Calculated properties

Task: estimate the r2SCAN+U and HSE06 result for tetragonal BiCrSnO6 in P42nm.
Answer: elastic constant (C11) 235 GPa, elastic constant (C12) 166 GPa, elastic constant (C13) 137 GPa, elastic constant (C33) 412 GPa, elastic constant (C44) 95.0 GPa and elastic constant (C66) 194 GPa

Task: estimate the r²SCAN result for tetragonal SrMg9Ga2 in I41/amd.
Answer: elastic constant (C11) 71.4 GPa, elastic constant (C12) 26.8 GPa, elastic constant (C13) 21.7 GPa, elastic constant (C33) 73.3 GPa, elastic constant (C44) 19.8 GPa and elastic constant (C66) 25.0 GPa